Computed values

## tetragonal TaPd6Zn (space group P4/mmm)
DFT (r2SCAN) results
conventional cell volume: 119.0 Å³
number of formula units Z: 1
volume per atom: 14.88 Å³

## Nb4O5 (space group P42/nmc)
BEEF-vdW results
conventional cell volume: 218.3 Å³
number of atoms in the cell: 18

## monoclinic Na3PtO4 (space group P2/c)
r²SCANh results
conventional cell volume (16 atoms): 184.2 Å³

## TlIn2 (space group P6/mmm)
DFT (r2SCAN) results
conventional cell volume (Z = 1): 84.21 Å³